DFT results

crystal & symmetry & theory & unit cell volume [Å³] & number of atoms in the cell \\
\hline
Ag$_5$Sn & P-62m & r2SCAN meta-GGA & 109.5 & 6 \\
MnCr$_2$Te$_4$ & P-1 & DFT (PBEsol) & 159.5 & 7 \\